First-principles data

* tetragonal Ba₄BiAs₂ [I-42d, tetragonal]: r2SCAN+rVV10 energy above the hull (EAH) 58 meV/atom, energy of cohesion 3.76 eV atom⁻¹, DOS at the Fermi level 1.09 per eV per atom, band value of the electronic specific heat coefficient 17.99 mJ/(mol K²), ρ 5.78 g/cm^3, ΔHf (incl. SOC) -1.270 eV atom⁻¹
* BaAc2Tl3 [P4/mmm]: r²SCAN energy above the hull (EAH) 23 meV/atom, energy of cohesion 3.05 eV atom⁻¹, DOS at the Fermi level 0.74 per eV per atom, band value of the electronic specific heat coefficient 10.56 mJ/(mol K²), ρ 9.15 g/cm^3, ΔHf (incl. SOC) -0.546 eV atom⁻¹